DFT results

Q: What does HSE06 hybrid DFT give for PbSi$_4$C$_4$Sn [Cm, No. 8]?
A: The computed band gap is 0.00 eV.

Task: estimate the r2SCAN meta-GGA result for CuAuAl [C2/m, No. 12].
Answer: resistivity times mean free path along worst axis 13.1 ×10⁻¹⁶ Ω m²

Q: What does r2SCAN meta-GGA give for CsK$_2$PdF$_6$ [P2$_1$/c, No. 14]?
A: The Curie Weiss temperature is 0.12 K.

Task: estimate the r2SCAN+rVV10 result for K$_6$AuI$_5$ [C2/m, No. 12].
Answer: mean Bader charge (K) 0.82 e, mean Bader charge (Au) -0.82 e and mean Bader charge (I) -0.82 e